DFT results

Calculations on tetragonal Ca-Y-Ga compound Ca2YGa3 (No. 123) with PET-MAD-S 1.6 (machine-learned potential) yield a Voigt–Reuss–Hill shear modulus of 30.72 GPa, a polycrystalline Young's modulus (Hill) of 74.41 GPa, a single-crystal elastic constant C11 of 64.31 GPa, a single-crystal elastic constant C12 of 32.47 GPa, a single-crystal elastic constant C13 of 31.46 GPa and a single-crystal elastic constant C33 of 66.89 GPa.